At the DFT (r2SCAN) level, OsGaSrO5 [C2/c, monoclinic] shows a net magnetization of 0.00 μ_B/atom.

At the DFT (PBEsol) level, ordered Mg0.5Cd0.5CoO2 [Cmmm, orthorhombic] shows a net magnetization of 0.71 μ_B/atom.

At the DFT (r2SCAN) level, Zr2CaN3 [C2/m, monoclinic] shows a net magnetization of 0.00 μ_B/atom.

At the r2SCAN+U+rVV10 level, Fe(H2PO4)2·2H2O [P21/c, monoclinic] shows a net magnetization of 0.00 μ_B/atom.